First-principles data

| formula | space group | method | m$_{h}$* at 17° from [11−1] [m_0] | m$_{h}$* at 24° from [1−11] [m_0] | m$_{h}$* at 19° from [1−1−1] [m_0] |
|---|---|---|---|---|---|
| C$_{10}$H$_{6}$N$_{2}$O$_{2}$ | P-1 | r2SCAN+rVV10 | 0.98 | 4.5 | 5.8 |